{"formula": "Ba3Ge4", "sg": "Immm", "xc": "r2SCAN", "unit cell volume (14 atoms) [Å³]": 428.1}
{"formula": "monoclinic Na3Np2PuSe6", "sg": "C2/m, #12", "xc": "r2SCAN+rVV10", "cell volume V (24 atoms) [Å³]": 635.8}
{"formula": "CdHgS2", "sg": "P3m1", "xc": "PBE", "unit cell volume [Å³]": 106.0, "number of formula units Z": 1}
{"formula": "trigonal OsAl15C8", "sg": "P3m1, #156", "xc": "r2SCAN", "volume of the unit cell (24 atoms) [Å³]": 312.2, "volume per atom [Å³]": 13.01}